Simulation summary

Within optPBE-vdW, Ti4CrS4 (space group I4/m) is found to have a formation energy of -1.3 eV per atom.

Within r2SCAN, RbC6O2Br4 (space group P212121) is found to have a G of 4.0 GPa, a Young's modulus of 10.6 GPa, a Poisson's ratio (μ) of 0.30, a density of 3.13 g/cm3, an incompressibility K of 8.1 GPa and a universal anisotropy index A^U of 1.5.

Within r2SCAN, Ca₃B₂N₄ (space group No. 71) is found to have a conduction-band density-of-states effective mass of 0.96 m₀, a CB effective density of states at 300 K of 2.4e+19 cm^-3, a gap to the next-higher conduction band of 1.83 eV, an effective mass of holes of 1.1 m₀, a hole DOS effective mass of 2.2 m₀ and a hole effective density of states (Nv) at 300 K of 8e+19 cm^-3.

Pd₄CoCu₃O₈ (space group No. 166) was studied in HSE06, where its largest local magnetic moment (spin contribution) equals 0.956 μ_B.

Within HSE06, O vacancy in La3YO6 (space group Ia-3) (remark: further charges may be stable) is found to have a (2+/+) charge transition level above the VBM of 2.92 eV, a (2+/+) charge transition level below the CBM of 1.61 eV, a (+/0) charge transition level above the VBM of 3.99 eV and a (+/0) charge transition level below the CBM of 0.54 eV.

Li₆MnV₂O₆ (space group No. 164) was studied in r²SCAN+U, where its net magnetic moment μ equals 0.0 μB per atom.

SrSnIrO₆ (space group No. 163) (evaluated at temperature T = 300 K) was studied in r2SCAN, where its frequency below which phonons contribute 50% of κL equals 56 1/cm and its frequency below which phonons contribute 90% of κL equals 115 1/cm.

MgRh₆SiP₃ (space group No. 187) was studied in r2SCAN, where its bulk elastic modulus equals 222 GPa.